Calculated properties

Compound, Space group, System, Functional, Result
Ca2Ge2Ru, C2/m, -, r²SCAN, average Bader charge of Ca 1.35 e; average Bader charge of Ru -0.85 e; average Bader charge of Ge -0.93 e
Ga3PtY4, Imm2, "(011) slab, top layer Y, then Pt and, on the other side, top layer Y, then Ga and Y", r²SCAN, averaged surface energy E_surf 1.46 J m⁻²; tensile surface stress averaged over both faces and all in-plane directions 0.3 N/m
STe3Zn4, Pmn21, -, HSEsol, clamped-ion dielectric permittivity ε(∞) 6.89; lowest optical phonon frequency ω_opt(Γ) 46 cm^-1; wavenumber of the highest vibrational mode at the Brillouin zone center with TO–LO splitting 318 cm^-1
Fe4P2Sc, P42/mnm, -, r²SCAN, density ρ 6.00 g cm⁻³